First-principles data

r2SCAN predicts that tetragonal Ni3Pt4Zn in I4/mmm, no. 139 has a DOS at the Fermi level of 0.75 per eV per atom. r²SCAN+U+rVV10 gives tetragonal Rb3Cu2Br2Cl5 in I4/mmm, no. 139 a DOS at the Fermi level of 0.15 per eV per atom.